MgGeN2 (P3m1) by LDA => unit cell volume 46.58 Å³, number of formula units Z 1
magnesium selenide (I-43m) by PET-MAD-S 1.6 (machine-learned potential) => unit cell volume (16 atoms) 531.3 Å³, volume per atom 33.21 Å³
CaNiAu<sub>5</sub>As<sub>3</sub> (Cmc2<sub>1</sub>) by r²SCAN => unit cell volume (Z = 4) 758.8 Å³
hexagonal barium zirconium selenide (P6<sub>3</sub>/mmc) by r2SCAN+rVV10 => unit cell volume 283.7 Å³, number of formula units Z 2, volume per atom 28.37 Å³
Cr (Im-3m) by r²SCAN => unit cell volume (2 atoms) 25.98 Å³
Ba<sub>2</sub>MnF<sub>7</sub> (P2<sub>1</sub>) by r2SCAN+U => unit cell volume 320.8 Å³, number of formula units Z 2
Cu2PS3 (Imm2) by r²SCAN => unit cell volume (Z = 2) 208.0 Å³
Ag<sub>2</sub>RuO<sub>4</sub> (C2/m) by r²SCAN => unit cell volume 176.5 Å³, number of formula units Z 2, volume per atom 12.61 Å³
ordered HgSe<sub>0.4</sub>Te<sub>0.6</sub> (R3m) by Stillinger-Weber (force field) => unit cell volume (hexagonal axes) 941.8 Å³, number of atoms in the cell 30
SnSi4C5 (P3m1) by GFN1-xTB (tight binding) => unit cell volume (10 atoms) 116.6 Å³
KNi2O3 (R-3m) by r2SCAN+rVV10 => unit cell volume (hexagonal axes) 495.7 Å³, number of formula units Z 6
Ba<sub>2</sub>LaMn<sub>3</sub>O<sub>7</sub> (Pmmm) by PBE+U => unit cell volume (13 atoms) 198.5 Å³